Computed values

With DFT (r2SCAN), we obtain for orthorhombic Sc3Pt2Al (Immm) a computed band-gap energy of 0.0 eV. Calculations on ilmenite LiNbO3 with DFT (r2SCAN) yield a computed band-gap energy of 4.4 eV. Measurements on LiNbO3 (R3c) find an optical gap of 3.8 eV (single crystal, approximate, absorption edge at 330 nm). With OFR2, we obtain for orthorhombic Ag2H2F5 (Immm) a computed band-gap energy of 0.0 eV. With DFT (r2SCAN), we obtain for tetragonal PdCuZn3 (I4mm) a computed band-gap energy of 0.0 eV. With hybrid DFT (HSE06), we obtain for Ba3Bi2O (Cmcm) a computed band-gap energy of 0.0 eV. Calculations on NiPtSn8 (C222) with DFT-PBEsol yield a computed band-gap energy of 0.0 eV. Calculations on Pt2Sc2O7 (Fd-3m) with DFT (r2SCAN) yield a computed band-gap energy of 2.2 eV. Calculations on WMo2Ni2 (I4mm) (-2.4% uniaxial strain along [001]) with WC yield a computed band-gap energy of 0.0 eV.